Computed values

When NaLiCa2Br6 in #146 is calculated with r2SCAN meta-GGA, the cell volume (hexagonal axes, 30 atoms) is 883.8 Å³.
When Y2AgGe in #38 is calculated with DFT (PBEsol), the unit-cell volume is 186.5 Å³ and the number of formula units Z is 2.